Calculated properties

Compound & Space group & Functional & Result \\
\hline
Tb6OsI10 & P-1 & r²SCAN+rVV10 & rms displacement along one axis at 298 K (Tb) 0.110 Å; rms displacement along one axis at 298 K (Os) 0.092 Å; rms displacement along one axis at 298 K (I) 0.139 Å \\
monoclinic Ca$_{2}$ZnBiAs & P2$_{1}$/m & r²SCAN+rVV10 & rms displacement along one axis at 298 K (Ca) 0.126 Å; rms displacement along one axis at 298 K (Zn) 0.132 Å; rms displacement along one axis at 298 K (Bi) 0.118 Å; rms displacement along one axis at 298 K (As) 0.110 Å \\
Mg6CoMnO8 & P4/mmm & r²SCAN+U & rms displacement along one axis at 298 K (Mg) 0.066 Å; rms displacement along one axis at 298 K (Co) 0.060 Å; rms displacement along one axis at 298 K (Mn) 0.062 Å; rms displacement along one axis at 298 K (O) 0.066 Å \\
tetragonal Sr$_{4}$PtTi$_{3}$O$_{12}$ & P4/m & r2SCAN & rms displacement along one axis at 298 K (Sr) 0.083 Å; rms displacement along one axis at 298 K (Pt) 0.045 Å; rms displacement along one axis at 298 K (Ti) 0.066 Å; rms displacement along one axis at 298 K (O) 0.091 Å \\
trigonal CaPtSbO$_{6}$ & P$\bar{3}$1c & r2SCAN & rms displacement along one axis at 298 K (Ca) 0.084 Å; rms displacement along one axis at 298 K (Pt) 0.063 Å; rms displacement along one axis at 298 K (Sb) 0.069 Å; rms displacement along one axis at 298 K (O) 0.087 Å \\
Ba2ErSbO6 & Fm-3m & r2SCAN & rms displacement along one axis at 298 K (Ba) 0.081 Å; rms displacement along one axis at 298 K (Er) 0.056 Å; rms displacement along one axis at 298 K (Sb) 0.049 Å; rms displacement along one axis at 298 K (O) 0.094 Å \\
rhombohedral La$_{3}$Pt$_{4}$ & R$\bar{3}$ & r2SCAN & rms displacement along one axis at 298 K (La) 0.103 Å; rms displacement along one axis at 298 K (Pt) 0.116 Å \\
xenotime thulium phosphate & - & r2SCAN & rms displacement along one axis at 298 K (Tm) 0.058 Å; rms displacement along one axis at 298 K (P) 0.057 Å; rms displacement along one axis at 298 K (O) 0.078 Å \\